DFT results

Cs3AsTe3 [P21/c] / HSE / calculated bandgap: 1.69 eV
F4̄3m Li₂AgSb(110) deposited on P3₂21 SiO₂(011̄1) / r2SCAN+rVV10 with HSE06 band edges / VBO (Li₂AgSb − SiO₂): 5.49 eV / CBO (Li₂AgSb − SiO₂): -1.71 eV